Simulation summary

At the r2SCAN level, KTiS2 in R3m shows a transport spin polarisation of 100 %.